Simulation summary

Compound, Symmetry, Functional, Result
Mg2IrH7, "Fm-3m, No. 225", GGA-PBE, volume of the unit cell (40 atoms) 297.6 Å³
Rb2Sc2B2TeO10, P21/c, r²SCAN, volume of the unit cell 413.8 Å³; number of formula units Z 2; volume per atom 12.17 Å³
cubic Laves phase YAl2, -, "PBEsol, at 300 K with vibrations, on the crystal relaxed again in that", volume of the unit cell (Z = 8) 481.9 Å³
Mg3S2Se, "Cm, No. 8", PET-OMAD-S+D3(BJ) (machine-learned potential), volume of the unit cell 551.0 Å³; number of formula units Z 4
orthorhombic antiperovskite Ca3NP, -, GGA-PBE, volume of the unit cell (20 atoms) 423.4 Å³; volume per atom 21.17 Å³
Ca2GeS4, Fddd, MACE-MPA-0 (machine-learned potential), volume of the unit cell (56 atoms) 1423 Å³; volume per atom 25.42 Å³
Ba4P2O, "Cmce, No. 64", PET-MAD-S 1.6 (machine-learned potential), volume of the unit cell (Z = 4) 891.7 Å³
CaNiZnAl2, "I4mm, No. 107", rVV10+U, volume of the unit cell 183.7 Å³; number of atoms in the cell 10
BaCa2ZnSnSiO8, "P3, No. 143", GGA-PBEsol, volume of the unit cell 188.2 Å³; number of atoms in the cell 14; volume per atom 13.44 Å³
TiSnSb, "Fddd, No. 70", r²SCAN, volume of the unit cell (48 atoms) 1052 Å³
Ba2LaTaO6, I4/m, HSE, volume of the unit cell (20 atoms) 321.7 Å³; volume per atom 16.09 Å³
Mn3InAl5, "P4/nmm, No. 129", r²SCAN, volume of the unit cell 549.4 Å³; number of atoms in the cell 36; volume per atom 15.26 Å³
PdInCl7, C222, r2SCAN+rVV10, volume of the unit cell (Z = 4) 1022 Å³; volume per atom 28.39 Å³
InI, "Cmcm, No. 63", r2SCAN0, volume of the unit cell 305.5 Å³; number of atoms in the cell 8
SnSi3, P-4m2, r2SCAN+rVV10, volume of the unit cell (4 atoms) 93.04 Å³
LiMg4Sb3, "P-31m, No. 162", r2SCAN+rVV10, volume of the unit cell (16 atoms) 394.4 Å³